Crystal	Space group	Functional	Net moment per formula unit [μB]
CaAl3	P63/mmc	DFT-r2SCAN	0.00